Computed values

D019 Ti3In (P63/mmc), +0.5% biaxial strain in the (0001) plane | PET-OMat-S (machine-learned potential) | volume 18.3 Å³/atom
FeZrCl6 (C2/c) | r2SCAN+U+rVV10 | electrons per atom (filled shells, Fe 3d) 6.2 | band centre from the valence band top (filled shells, Fe 3d) -3.50 eV | electrons per atom (filled shells, Zr 4d) 2.4 | electrons per atom (filled shells, Cl 3p) 5.4 | band centre from the valence band top (filled shells, Cl 3p) -2.61 eV
monoclinic PtAu2Ga2Sn2 (C2/m, #12) | r²SCAN | plasma frequency 6.06 eV | rms Fermi velocity 8.85 ×10⁵ m/s | resistivity times mean free path 12.6 ×10⁻¹⁶ Ω m² | lowest plasma frequency 4.69 eV | highest plasma frequency 6.77 eV | resistivity times mean free path along best axis 10.6 ×10⁻¹⁶ Ω m²
AlN (F-43m), Ag substituting for Al, 1 in 27 | vdW-DF-cx | net spin moment of the cell 2 μB | largest spin moment on one atom 0.410 μB
rhombohedral BaFe3PtSb12 (R-3, #148) | r²SCAN | formation energy -0.24 eV/atom
K3SbSe3 (P213) | the study of doping limits (r2SCAN+rVV10, against HSE06's band edges) | n-type doping limit below the conduction-band bottom 0.48 eV
(100) tetragonal strontium orthostannate surface (P42/ncm, #138), a half layer of O termination above O, from the bulk band edges | HSE | surface ionization energy 7.06 eV
monoclinic LaAlSeS (Pm, #6), +1.6% equibiaxial strain in (001), other strain components zero | GGA-PBEsol | lowest optical phonon at the zone centre (negative if imaginary) 112.3 cm⁻¹